DFT results

crystal & symmetry & theory & exfoliation energy without layer relaxation [meV/Å^2] & centre-to-centre layer separation in the crystal [Å] & closest interlayer contact distance [Å] \\
\hline
BaSr3Pd & P-1 & r2SCAN+rVV10 & 51.4 & 7.56 & 4.40 \\